DFT results

formula, symmetry, method, remark, result
Rb2C6O4Br2·2H2O, P21/c, r²SCAN with spin–orbit coupling, "The undoped crystal's own electrons and holes change the coefficient by 10 μV/K or more up to 10¹⁸ per cm³ at 900 K, and the second set's often at heavier doping and lower temperature too. Those values hang on the gap, and on giving electrons and holes the same relaxation time. r2SCAN usually makes a gap too narrow. HSE06 gives these bands a gap of 2.29 eV", "Seebeck coefficient S (undoped, DOS scattering, 900 K) 161 μV/K"
half-Heusler ErNiSb, -, r²SCAN with spin–orbit coupling, "The undoped crystal's own electrons and holes change the coefficient by 10 μV/K or more up to 10¹⁹ per cm³ at 600 K and up to 10²⁰ at 900 K, and the second set's often at heavier doping and lower temperature too. Those values hang on the gap, and on giving electrons and holes the same relaxation time. In the DFT code and without spin-orbit coupling, HSE06 gives these bands a gap of 0.42 eV", "Seebeck coefficient S (undoped, DOS scattering, 300 K) 541 μV/K; Seebeck coefficient S (undoped, DOS scattering, 600 K) 267 μV/K; Seebeck coefficient S (undoped, DOS scattering, 900 K) 171 μV/K"
Cd₂SnSiAs₄, "I4̄, #82", HSE06 with spin–orbit coupling, -, "Seebeck coefficient S (undoped, DOS scattering, 600 K) -730 μV/K; Seebeck coefficient S (undoped, DOS scattering, 900 K) -472 μV/K"
LiP, "P2₁/c, #14", r²SCAN with spin–orbit coupling, "The undoped crystal's own electrons and holes change the coefficient by 10 μV/K or more up to 10¹⁸ per cm³ at 900 K, and the second set's often at heavier doping and lower temperature too. Those values hang on the gap, and on giving electrons and holes the same relaxation time. r2SCAN usually makes a gap too narrow. HSE06 gives these bands a gap of 1.49 eV", "Seebeck coefficient S (undoped, DOS scattering, 600 K) -547 μV/K; Seebeck coefficient S (undoped, DOS scattering, 900 K) -288 μV/K"
AgCuIn₂Se₄, "I4̄, #82", r²SCAN with spin–orbit coupling, "The undoped crystal's own electrons and holes change the coefficient by 10 μV/K or more up to 10¹⁸ per cm³ at 300 K, up to 10¹⁹ at 600 K and up to 10²⁰ at 900 K, and the second set's often at heavier doping and lower temperature too. Those values, of which some even have their sign reversed, hang on the gap, and on giving electrons and holes the same relaxation time. r2SCAN usually makes a gap too narrow. HSE06 gives these bands a gap of 0.77 eV", "Seebeck coefficient S (undoped, DOS scattering, 300 K) -135 μV/K; Seebeck coefficient S (undoped, DOS scattering, 600 K) -66 μV/K; Seebeck coefficient S (undoped, DOS scattering, 900 K) -49 μV/K"
BaMgGe, "P4/nmm, #129", r²SCAN with spin–orbit coupling, "The undoped crystal's own electrons and holes change the coefficient by 10 μV/K or more up to 10²⁰ per cm³ at 300 K, up to 10²⁰ at 600 K and up to 10²¹ at 900 K, and the second set's often at heavier doping and lower temperature too. Those values hang on the overlap, and on giving electrons and holes the same relaxation time. r2SCAN can close a real gap. HSE06 gives these bands no gap", "Seebeck coefficient S (undoped, DOS scattering, 300 K) 7 μV/K; Seebeck coefficient S (undoped, DOS scattering, 600 K) 4 μV/K; Seebeck coefficient S (undoped, DOS scattering, 900 K) 0 μV/K"
CsHgBr₃, "P3₁21, #152", r²SCAN with spin–orbit coupling, -, "Seebeck coefficient S (undoped, DOS scattering, 900 K) -865 μV/K"
emplectite BiCuS₂, -, r²SCAN with spin–orbit coupling, "The undoped crystal's own electrons and holes change the coefficient by 10 μV/K or more up to 10¹⁹ per cm³ at 600 K and up to 10²⁰ at 900 K, and the second set's often at heavier doping and lower temperature too. Those values, of which some even have their sign reversed, hang on the gap, and on giving electrons and holes the same relaxation time. r2SCAN usually makes a gap too narrow", "Seebeck coefficient S (undoped, DOS scattering, 300 K) -863 μV/K; Seebeck coefficient S (undoped, DOS scattering, 600 K) -381 μV/K; Seebeck coefficient S (undoped, DOS scattering, 900 K) -237 μV/K"
MgHg₂Cd₂Te₅, "I4̄m2, #119", r²SCAN with spin–orbit coupling, "The undoped crystal's own electrons and holes change the coefficient by 10 μV/K or more up to 10¹⁸ per cm³ at 600 K and up to 10¹⁹ at 900 K, and the second set's often at heavier doping and lower temperature too. Those values, of which some even have their sign reversed, hang on the gap, and on giving electrons and holes the same relaxation time. r2SCAN usually makes a gap too narrow. HSE06 gives these bands a gap of 0.77 eV", "Seebeck coefficient S (undoped, DOS scattering, 300 K) -764 μV/K; Seebeck coefficient S (undoped, DOS scattering, 600 K) -372 μV/K; Seebeck coefficient S (undoped, DOS scattering, 900 K) -243 μV/K"
LaCuTeS, P21/c, HSE06 with spin–orbit coupling, -, "Seebeck coefficient S (undoped, DOS scattering, 600 K) 4 μV/K; Seebeck coefficient S (undoped, DOS scattering, 900 K) -68 μV/K"
CuNbO3, P21/c, r²SCAN with spin–orbit coupling, "The undoped crystal's own electrons and holes change the coefficient by 10 μV/K or more up to 10¹⁸ per cm³ at 600 K and up to 10²⁰ at 900 K, and the second set's often at heavier doping and lower temperature too. Those values, of which some even have their sign reversed, hang on the gap, and on giving electrons and holes the same relaxation time. r2SCAN usually makes a gap too narrow. HSE06 gives these bands a gap of 1.80 eV", "Seebeck coefficient S (undoped, DOS scattering, 600 K) -681 μV/K; Seebeck coefficient S (undoped, DOS scattering, 900 K) -474 μV/K"
Cu₂MoO₄, "Fddd, #70", r²SCAN with spin–orbit coupling, -, "Seebeck coefficient S (undoped, DOS scattering, 900 K) 786 μV/K"
Mo2TeSe2S, P3m1, HSE06 with spin–orbit coupling, -, "Seebeck coefficient S (undoped, DOS scattering, 300 K) -43 μV/K; Seebeck coefficient S (undoped, DOS scattering, 600 K) -68 μV/K; Seebeck coefficient S (undoped, DOS scattering, 900 K) -70 μV/K"
Sr₂ZnN₂, "I4/mmm, #139", HSE06 with spin–orbit coupling, -, "Seebeck coefficient S (undoped, DOS scattering, 900 K) -837 μV/K"
LiHoGe, "P6̄2m, #189", r²SCAN with spin–orbit coupling, "The undoped crystal's own electrons and holes change the coefficient by 10 μV/K or more up to 10²⁰ per cm³ at 300 K, up to 10²⁰ at 600 K and up to 10²¹ at 900 K, and the second set's often at heavier doping and lower temperature too. Those values, of which some even have their sign reversed, hang on the overlap, and on giving electrons and holes the same relaxation time. r2SCAN can close a real gap. In the DFT code and without spin-orbit coupling, HSE06 gives these bands no gap", "Seebeck coefficient S (undoped, DOS scattering, 300 K) -61 μV/K; Seebeck coefficient S (undoped, DOS scattering, 600 K) -60 μV/K; Seebeck coefficient S (undoped, DOS scattering, 900 K) -52 μV/K"
CaZnAs, "C2/m, #12", r²SCAN with spin–orbit coupling, "The undoped crystal's own electrons and holes change the coefficient by 10 μV/K or more up to 10¹⁸ per cm³ at 600 K and up to 10¹⁹ at 900 K, and the second set's often at heavier doping and lower temperature too. Those values hang on the gap, and on giving electrons and holes the same relaxation time. r2SCAN usually makes a gap too narrow. HSE06 gives these bands a gap of 0.77 eV", "Seebeck coefficient S (undoped, DOS scattering, 300 K) -525 μV/K; Seebeck coefficient S (undoped, DOS scattering, 600 K) -198 μV/K; Seebeck coefficient S (undoped, DOS scattering, 900 K) -46 μV/K"
W₃MoSe₆S₂, "P3m1, #156", HSE06 with spin–orbit coupling, -, "Seebeck coefficient S (undoped, DOS scattering, 600 K) -424 μV/K; Seebeck coefficient S (undoped, DOS scattering, 900 K) -334 μV/K"
SrSn₂As₂, "R3̄m, #166", r²SCAN with spin–orbit coupling, "The undoped crystal's own electrons and holes change the coefficient by 10 μV/K or more up to 10¹⁹ per cm³ at 300 K, up to 10²⁰ at 600 K and up to 10²⁰ at 900 K, and the second set's often at heavier doping and lower temperature too. Those values, of which some even have their sign reversed, hang on the gap, and on giving electrons and holes the same relaxation time. r2SCAN usually makes a gap too narrow. HSE06 gives these bands a gap of 0.03 eV", "Seebeck coefficient S (undoped, DOS scattering, 300 K) 36 μV/K; Seebeck coefficient S (undoped, DOS scattering, 600 K) 40 μV/K; Seebeck coefficient S (undoped, DOS scattering, 900 K) 41 μV/K"
MgNb₄O₁₀, "P1, #1", HSE06 with spin–orbit coupling, -, "Seebeck coefficient S (undoped, DOS scattering, 600 K) -900 μV/K; Seebeck coefficient S (undoped, DOS scattering, 900 K) -634 μV/K"
Ca₂BiIrO₈, "Cmmm, #65", HSE06 with spin–orbit coupling, "The electrons are so heavy that they may hop rather than move in bands, which the calculation assumes", "Seebeck coefficient S (undoped, DOS scattering, 600 K) 1027 μV/K; Seebeck coefficient S (undoped, DOS scattering, 900 K) 723 μV/K"
Ag₃SiP₇, "P2₁/m, #11", HSE06 with spin–orbit coupling, -, "Seebeck coefficient S (undoped, DOS scattering, 600 K) -317 μV/K; Seebeck coefficient S (undoped, DOS scattering, 900 K) -165 μV/K"
ZrTe₅, "Cmcm, #63", r²SCAN with spin–orbit coupling, "The undoped crystal's own electrons and holes change the coefficient by 10 μV/K or more up to 10¹⁹ per cm³ at 300 K, up to 10²⁰ at 600 K and up to 10²⁰ at 900 K, and the second set's often at heavier doping and lower temperature too. Those values, of which some even have their sign reversed, hang on the gap, and on giving electrons and holes the same relaxation time. r2SCAN usually makes a gap too narrow. HSE06 gives these bands a gap of 0.07 eV", "Seebeck coefficient S (undoped, DOS scattering, 600 K) 43 μV/K; Seebeck coefficient S (undoped, DOS scattering, 900 K) 60 μV/K"
ZrGeSe3S, Cmc21, HSE06 with spin–orbit coupling, -, "Seebeck coefficient S (undoped, DOS scattering, 600 K) 700 μV/K; Seebeck coefficient S (undoped, DOS scattering, 900 K) 482 μV/K"
Cu₂InAlSe₂S₂, "P1, #1", r²SCAN with spin–orbit coupling, "The undoped crystal's own electrons and holes change the coefficient by 10 μV/K or more up to 10¹⁸ per cm³ at 900 K, and the second set's often at heavier doping and lower temperature too. Those values hang on the gap, and on giving electrons and holes the same relaxation time. r2SCAN usually makes a gap too narrow. HSE06 gives these bands a gap of 1.71 eV", "Seebeck coefficient S (undoped, DOS scattering, 600 K) -744 μV/K; Seebeck coefficient S (undoped, DOS scattering, 900 K) -478 μV/K"